Simulation summary

Within DFT (r2SCAN), Ga$_2$Al$_2$As$_3$Sb [P3m1] is found to have a hole mass (harmonic mean over directions) of 0.182 m_e, a shear modulus (Hill average) of 41.54 GPa, a Young's modulus (Hill average) of 103.5 GPa, an elastic constant C11 of 129.0 GPa and an elastic constant C12 of 43.57 GPa.

Within DFT (r2SCAN), Sr2ZnReO6 [I4/m] (at 300 K) is found to have a frequency below which heat is carried in 100 nm grains (50%) of 88 cm-1 and a frequency below which heat is carried in 100 nm grains (90%) of 469 cm-1.

Within r²SCAN, from the Fermi surface, VMnCo$_2$ [Fm-3m] is found to have a mean plasma frequency of 3.84 eV.

Within DFT (r2SCAN), Y$_3$Ga$_5$O$_4$ [C2] is found to have a mean distance from the Ga site to its 3 nearest neighbours of 2.582 Å.